Simulation summary

PBEsol+D3(BJ) predicts that Be2Cl3I in Cm has a conventional cell volume (12 atoms) of 286.6 Å³ and a volume per atom of 23.88 Å³.
GGA-PBEsol predicts that KBaI3 in Cmcm has a unit-cell volume of 919.1 Å³ and a number of atoms in the cell of 20.
r²SCAN predicts that Ta2AsP in P-6m2, No. 187 has a unit cell volume of 66.19 Å³, a number of formula units Z of 1 and a volume per atom of 16.55 Å³.
r²SCAN+rVV10 gives hcp cadmium a unit cell volume of 42.82 Å³, a number of atoms in the cell of 2 and a volume per atom of 21.41 Å³.
HSE gives NaRhS2 in R-3m, No. 166 a cell volume (hexagonal axes, Z = 3) of 251.6 Å³ and a volume per atom of 20.97 Å³.
r²SCAN gives CaSnTeO6 in P-31c a cell volume V of 241.7 Å³ and a number of atoms in the cell of 18.
vdW-DF3-opt2 gives SrGaN in P4/nmm, No. 129 a cell volume (Z = 2) of 111.1 Å³.
MACE-MPA-0 (machine-learned potential) predicts that 27R-silicon carbide in R3m, No. 160 has a cell volume V (hexagonal axes) of 571.1 Å³ and a number of formula units Z of 27.
HSE gives BeGeAs2 in I-42d a cell volume V of 315.5 Å³ and a number of formula units Z of 4.
r²SCAN predicts that La2Be3SiB4O14 in P1, No. 1 has a conventional cell volume (24 atoms) of 215.3 Å³.
GGA-PBEsol predicts that Ni3Pd3C2 in C2, No. 5 has a volume of the conventional unit cell (16 atoms) of 178.9 Å³.
GGA-PBE gives TaWN2 in P-3m1 a unit cell volume of 42.24 Å³ and a number of atoms in the cell of 4.
r²SCAN predicts that Y2NiAu3 in Pmm2, No. 25 has a volume of the conventional unit cell of 125.0 Å³ and a number of atoms in the cell of 6.
r²SCAN predicts that Mo3Al2Si4 in C2, No. 5 has a conventional cell volume (18 atoms) of 249.7 Å³ and a volume per atom of 13.87 Å³.
r²SCAN predicts that B1 beryllium oxide has a cell volume of 47.62 Å³ and a number of formula units Z of 4.
r²SCAN gives MnFe4Si3 in Cmcm, No. 63 a unit cell volume (Z = 4) of 373.4 Å³.